{"compound": "Cs2CuAuH6", "space_group": "I4/mmm", "method": "r2SCAN", "density [g/cm³]": 4.94, "energy above competing phases [meV/atom]": 35, "cohesive energy [eV/atom]": 2.43}
{"compound": "Sc3Be3Ge2Si", "space_group": "P-6m2", "method": "r2SCAN", "density [g/cm³]": 4.01, "cohesive energy [eV/atom]": 4.63, "states at Fermi level [per eV per atom]": 0.43}
{"compound": "tetragonal Hg3Cs2Te4", "space_group": "P42/mcm, tetragonal", "method": "r2SCAN", "density [g/cm³]": 6.51, "energy above competing phases [meV/atom]": 43, "cohesive energy [eV/atom]": 1.91}
{"compound": "tetragonal ScLa3Sb2", "space_group": "P-4m2, tetragonal", "method": "r2SCAN", "density [g/cm³]": 6.18, "cohesive energy [eV/atom]": 4.46, "states at Fermi level [per eV per atom]": 0.891}
{"compound": "cubic yttrium(III) hydride", "space_group": "Pm-3n, cubic", "method": "r2SCAN", "density [g/cm³]": 4.35, "cohesive energy [eV/atom]": 3.43, "measured": "YH3 (hexagonal close-packed): density 3.946 g/cm³ (X-ray density)"}
{"compound": "cubic lithium chromite", "space_group": "Fd-3m, cubic", "method": "PBE+U", "density [g/cm³]": 4.19}
{"compound": "orthorhombic Pb2Ba3Cl10", "space_group": "Pnma, orthorhombic", "method": "r2SCAN+rVV10", "density [g/cm³]": 4.72, "energy above competing phases [meV/atom]": 7, "cohesive energy [eV/atom]": 4.13}
{"compound": "rhombohedral MnZrB2O6", "space_group": "R-3, rhombohedral", "method": "PBE", "density [g/cm³]": 4.13, "energy above competing phases [meV/atom]": 21, "cohesive energy [eV/atom]": 6.62}
{"compound": "A15 Ta3Au", "space_group": "Pm-3n", "method": "r2SCAN", "density [g/cm³]": 17.37, "cohesive energy [eV/atom]": 6.88, "states at Fermi level [per eV per atom]": 1.47}
{"compound": "monoclinic yttrium oxide bromide", "space_group": "C2/m, monoclinic", "method": "r2SCAN+D4", "density [g/cm³]": 4.42, "energy above competing phases [meV/atom]": 43}
{"compound": "dolomite-type BaSnB2O6", "method": "r2SCAN", "density [g/cm³]": 4.80, "cohesive energy [eV/atom]": 6.08}
{"compound": "hexagonal Be3Cu2Ca", "space_group": "P6/mmm, hexagonal", "method": "PBEsol", "density [g/cm³]": 4.22, "states at Fermi level [per eV per atom]": 0.46}